RuScLa [P4/nmm] was studied in r2SCAN, where its worst-axis resistivity scaling figure of merit ρ_0 × λ equals 26.7 ×10⁻¹⁶ Ω m².

Within r2SCAN, MgCd2O3 [Cmc21] is found to have a minimum Mg–O interatomic distance of 1.96 Å and a minimum Cd–O interatomic distance of 2.19 Å.

Pt5Rh4Mn4 [I4/m] was studied in r2SCAN, where its Fermi-level DOS including spin-orbit effects equals 0.86 per eV per atom and its E_coh with spin-orbit coupling equals 5.00 eV/atom.

Within r²SCAN+rVV10, CuSe2O5 [C2/c] (evaluated at temperature T = 300 K) is found to have an intragranular κ_lat along the a axis (grain size 100 nm) of 1.5 W/m·K, a κ_L along b in a single 100 nm grain of 1.6 W/m·K and a grain-interior phonon thermal conductivity parallel to c at 100 nm grain size of 2.1 W/m·K.

Holes in BiGaO2S [P4mm] was studied in r²SCAN + SOC, where its S (300 K, doping 1e+18 cm⁻³) equals 578 μV K⁻¹, its S (300 K, doping 1e+19 cm⁻³) equals 382 μV K⁻¹, its S (300 K, doping 1e+20 cm⁻³) equals 207 μV K⁻¹ and its S (300 K, doping 1e+21 cm⁻³) equals 120 μV K⁻¹.

CuInSe2 [P-4m2] was studied in PBEsol, where its bulk modulus B equals 64 GPa. In experiments on CuInSe2 (chalcopyrite, I-42d), the bulk modulus is 53.6 GPa.

TlV2P4O14 [P-1] was studied in r²SCAN+U, where its formation energy from the elements equals -2.43 eV/atom.

Within strained cells' levels (r²SCAN, without spin-orbit coupling), Cs2KSb [P63/mmc] (temperature: 300, bands: hse06, carriers: holes, doping: 19) is found to have a DP constant for holes of 1.1 eV.

Within PBEsol, InZn2Pd3 [P4/mmm] is found to have an electronic DOS in a window of about ±0.2 eV centered on the Fermi energy of 0.379 states/eV per atom.

SnMgF6 [R-3] was studied in PBEsol, where its lowest optical-branch frequency at the BZ center (negative for an imaginary mode) equals 87.43 cm⁻¹, its one-third of the trace of the high-frequency dielectric tensor equals 2.085, its n_avg (long-wavelength limit, mean over directions) equals 1.444 and its extraordinary minus ordinary refractive index equals 0.003.

HfNa2Si2O7 [P-1] was studied in r2SCAN, where its phonon cutoff frequency equals 1147 cm⁻¹, its frequency of the highest longitudinal optical (LO) mode at the Γ point equals 1147 cm⁻¹, its first moment of the normalized phonon density of states equals 427 cm⁻¹, its equivalent Debye temperature for the first phonon frequency moment equals 818 K, its largest phonon band gap equals 136 cm⁻¹ and its vibrational energy at 0 K equals 79.3 meV per atom.

SnIBr [P3m1] was studied in HSE06, where its calculated energy gap equals 2.58 eV.

Within r2SCAN, Sc2O2Te [I4/mmm] is found to have a Fröhlich coupling constant α for holes of 1.67, a binding energy of the hole polaron of 60 meV, an effective mass of the hole polaron of 0.66 m_e and a mean LO phonon frequency ω_LO of 34 meV.

Within r²SCAN+rVV10 shifted to the HSE06 gap, CdSeHBr [C2/m] is found to have a real part of the refractive index at 589 nm with the electric field 6° off the a axis of 1.98, an index of refraction at 589 nm almost perpendicular to the ab-plane of 2.10 and a real part of the refractive index for E ∥ b at 589 nm of 2.13.

NaH2N [P-421m] (-1% biaxial strain in the (001) plane) was studied in HSE06+BSE, where its lowest direct exciton binding energy equals 0.875 eV, its E_X (lowest bright state) equals 3.210 eV and its n at 589 nm including e–h interaction equals 1.848.

FeCuBaF7 [Cc] was studied in r²SCAN+U, where its formation energy from the elements equals -2.91 eV/atom.

pyrochlore Tc2Nd2O7 was studied in r2SCAN, where its main component V_zz of the EFG tensor at Tc equals 5.85 ×10²¹ V/m², its asymmetry parameter η of the Tc EFG tensor equals 0.06, its Tc quadrupolar coupling constant C_Q (absolute value) equals 18.3 MHz and its highest ν_NQR(Tc) equals 3.04 MHz.

Within r2SCAN, a substitutional N impurity adjacent to a substitutional Sn impurity (N_Si–Sn_Si) in Si is found to have an E_bind (N_Si^• + Sn_Si^× → (N_Si-Sn_Si)^•, energy released on pairing) of 0.66 eV, an E_bind (N_Si^× + Sn_Si^× → (N_Si-Sn_Si)^×, energy released on pairing) of 0.41 eV and an E_bind (N_Si′ + Sn_Si^× → (N_Si-Sn_Si)′, energy released on pairing) of 0.37 eV.

Ge4SO7 [R3] was studied in PBEsol (remark: doubtful), where its direction-averaged hole mass m_h (harmonic mean) equals 1.337 m_e.

RhMg3Y4 [P4/mmm] was studied in r2SCAN, where its minimum Y–Rh interatomic distance equals 3.01 Å and its minimum Y–Mg interatomic distance equals 3.27 Å.

Co3MnSb12 [R-3] was studied in r2SCAN, where its local magnetic moment on Mn equals 3.04 μ_B and its local magnetic moment on Co equals -0.30 μ_B.

The (010) surface plane of ZnCu5Au4 [C2/m] (film thickness 7.7 Å) was studied in PBEsol, where its work function Φ equals 4.84 eV.

Within r²SCAN+rVV10, P6422 TaSi2(0001) on Im-3m Cr(111) is found to have an interfacial work of separation of 4.04 J m-2, a minimum interfacial distance of 2.36 Å and a work function difference (film minus the substrate) of 0.60 eV.

Cu2Ag [I4/mmm] was studied in r2SCAN, where its ρ_calc equals 9.672 g/cc, its average nearest-neighbour interatomic distance equals 2.567 Å, its a equals 2.719 Å, its c-axis length equals 10.91 Å and its average nearest-neighbor distance at the 14-coordinate Ag site equals 2.839 Å.